At the r2SCAN+rVV10 level, BiLuO$_{2}$I$_{2}$ [P4mm] shows a cell volume V of 141.2 Å³, a number of formula units Z of 1 and a volume per atom of 23.53 Å³.

According to r2SCAN+D3(BJ)-ATM, Zn$_{6}$ZrMg$_{2}$ [P6/mmm] has a cell volume of 147.2 Å³ and a number of atoms in the cell of 9.

According to PBE+D3, strontium dioxide [I4/mmm] has a conventional cell volume (6 atoms) of 84.06 Å³.

According to r2SCAN+rVV10, PtCs$_{2}$S$_{2}$ [Immm] has a volume of the unit cell (10 atoms) of 283.9 Å³.

According to MACE-MPA-0 (machine-learned potential), Sc$_{3}$In$_{2}$N$_{5}$ [C2/m] has a conventional cell volume of 240.7 Å³ and a number of formula units Z of 2.

According to HSE06+D3, AgCaSeCl [R$\bar{3}$m] has a unit cell volume (hexagonal axes, Z = 6) of 593.8 Å³.

According to DFT-r2SCAN, Ir$_{2}$Rh$_{2}$FeY$_{2}$B$_{4}$ [Fmmm] has a volume of the conventional unit cell of 573.3 Å³ and a number of formula units Z of 4.

At the r2SCAN+D3(BJ)-ATM level, RhScS [F$\bar{4}$3m] shows a volume of the unit cell of 202.8 Å³ and a number of atoms in the cell of 12.